Calculations on the hafnium oxide (11-1) (P21/c)/titanium nitride (100) (Fm-3m) interface with r2SCAN+rVV10 (remark: this method missed its lab check) yield an out-of-plane high-frequency dielectric constant of the film of 4.52.

With HSE06+SOC, we obtain for holes in Cd2Sn2Sb3P in C2 a maximum PF/τ at room temperature with a Seebeck coefficient of at least 100 μV/K in magnitude of 4.4 ×10¹⁰ W/(m K² s), a maximum PF/τ at 600 K with a Seebeck coefficient of at least 100 μV/K in magnitude of 15 ×10¹⁰ W/(m K² s) and a maximum PF/τ at 900 K with a Seebeck coefficient of at least 100 μV/K in magnitude of 30 ×10¹⁰ W/(m K² s).